With PET-OMat-S+D3(BJ) (machine-learned potential), we obtain for Ba6GeO8 (Fm-3m) a unit cell volume (60 atoms) of 1237 Å³.
With vdW-DF-cx, we obtain for NiPtSe4 (P2/m) a unit cell volume of 112.7 Å³ and a number of formula units Z of 1.
Calculations on MgK2GeS4 (I-42m) with PBEsol yield a cell volume V (Z = 2) of 371.6 Å³.
With r2SCAN, we obtain for Ni3Pr2As4 (P-4m2) a volume of the unit cell of 164.0 Å³, a number of atoms in the cell of 9 and a volume per atom of 18.22 Å³.
With r²SCAN+SOC, we obtain for Ti2WV3C6 (P-3m1) a unit cell volume (12 atoms) of 114.6 Å³.
With r²SCAN+rVV10, we obtain for C17H16O3 (Pc) a volume of the conventional unit cell of 631.4 Å³, a number of formula units Z of 2 and a volume per atom of 8.770 Å³.
Calculations on TiCuAl4 (Cmmm) with HISS+SOC yield a unit cell volume (12 atoms) of 216.0 Å³.
With rVV10, we obtain for ferrous chloride (C2/m) (remark: not the ground state) a conventional cell volume of 127.7 Å³, a number of atoms in the cell of 6 and a volume per atom of 21.28 Å³.